Calculated properties

* CdRuF6 in #148: PBEsol (remark: without LO-TO splitting) top zone-centre optical mode 605 cm-1
* CaRhSe3 in #63, biaxially strained by +1% in the (001) plane: MACE-MPA-0 (machine-learned potential) energy relative to the unstrained structure 1.323 meV atom⁻¹, average in-plane normal stress (+ tensile, − compressive) 0.984 GPa
* Im-3m Cr(100) on Fm-3m SrPo(100): r²SCAN+rVV10 with HSE06 band edges (remark: this method failed a lab check: a barrier's change between two metals on one substrate) n-type barrier height 0.15 eV, p-type barrier height 1.34 eV
* Sc3InGaN5 in #44, biaxially strained by -3% in the (001) plane: HSE06 calculated direct band gap 1.953 eV, energy relative to the unstrained structure 32.02 meV atom⁻¹, average in-plane normal stress (+ tensile, − compressive) -15.56 GPa
* In2Se5 in #9, (010)-oriented surface, terminated by Se over Se and Se: r²SCAN+rVV10 surface energy σ 0.36 J m⁻²
* Zn2Ga2Sn2Bi5Sb in #5: HSE06 calculated band gap 0.00 eV
* InGeSe in R-3m: r²SCAN+rVV10 slope of ω(P) for the highest-energy phonon 5.7 cm-1/GPa, Grüneisen constant of the highest-frequency vibration 0.66, minimum mode Grüneisen parameter for frequencies at or above 50 cm-1 0.49, modulus of volume elasticity 32 GPa
* RbRhTe2 in #166: HSE06 crystallographic density D_x 6.301 g/cc, mean nearest-neighbor separation 2.922 Å, cell parameter a 4.106 Å, unit cell dimension c 24.02 Å, mean bond length between the Rb site and its 6 nearest neighbours 3.616 Å
* BaCoRuGe2 in #119: r2SCAN average QTAIM charge of Ba 1.28 e, average QTAIM charge of Co -0.12 e, average QTAIM charge of Ru -0.52 e, average QTAIM charge of Ge -0.32 e
* HoAgSe2 in I41md: r2SCAN enthalpy of formation -1.40 eV atom⁻¹
* BaRuTeO6 in #149, calculated at 300 K: r2SCAN lattice thermal conductivity (k_L) 5.4 W/(m·K), lattice thermal conductivity without isotope scattering 5.4 W/(m·K), polycrystalline lattice thermal conductivity (100 nm grain size) 4.0 W/(m·K), thermal diffusivity of the lattice 2.6 mm²/s, isochoric heat capacity per unit volume 2.05 MJ/(m³ K), heat-capacity-weighted anharmonic linewidth (% of frequency) 1.6
* Sr2La2O5 in Cmce, (001) surface, 10.2 Å film: HSE06 surface ionisation energy 4.69 eV
* Y2In3Al3 in Pmmm: r2SCAN bulk resistivity times mean free path along the axis where the product is largest 15.1 ×10⁻¹⁶ Ω m²
* Cu2ZrO4 in P-1: r2SCAN largest site-resolved magnetic moment 0.60 μB, J_s 0.00 T, energy change from FM to the most stable non-FM ordering -36 meV per magnetic atom
* a-Sb23Ge10Si10Te57: HSE06 (remark: a learned potential made the glass) calculated bandgap without tail states 1.398 eV
* In4AsP3 in #215, (110)-oriented surface: r2SCAN surface energy σ 0.68 J m⁻²
* CsCu2F4 in #15: r²SCAN+U energy above the ground-state hull 108 meV atom⁻¹, crystallographic density D_x 4.73 g/cc
* Y6AuTe3Se2 in C2/m: r²SCAN+rVV10 Y 4d partial density of states at the Fermi level per eV per Y atom 0.47, Au 5d partial density of states at the Fermi level per eV per Au atom 0.076, Te 5s partial density of states at the Fermi level per eV per Te atom 0.005, Te 5p partial density of states at the Fermi level per eV per Te atom 0.072, Se 4p partial density of states at the Fermi level per eV per Se atom 0.045
* NiAs-type iron mononitride: r2SCAN spectral width of the hyperbolic regime 0.00 eV, mean imaginary dielectric constant ε₂ due to interband transitions at wavelengths of 800 to 2500 nm 46
* Zr2RuSi2 in #127: rSCAN average DOS within approximately ±0.2 eV of the Fermi level 0.340 states/eV per atom
* KGd(SeO4)2 in #164: r2SCAN effective density of states for holes at room temperature 3.9e+20 cm^-3, energy offset ΔE to the next same-spin valence band 0.00 eV, energy distance to the opposite-spin VBM 0.07 eV
* MgCd2S3 in P-3m1, -1.5% biaxial strain in the (0001) plane, other dimensions held: r²SCANh calculated direct band gap 2.630 eV
* Ti2Mn2Ir2GeSi in #115: r2SCAN electric field gradient (EFG) V_zz at germanium nuclei 0.21 ×10²¹ V/m², Ge-site field-gradient asymmetry parameter 0.00
* Ruddlesden–Popper Sr3Ti2O7: DD-r²SCANH calculated largest energy gap near the Fermi level 4.067 eV, calculated E_gap (HOMO-LUMO) 4.067 eV; vs expt.: band gap = 3.2 eV (layered perovskite)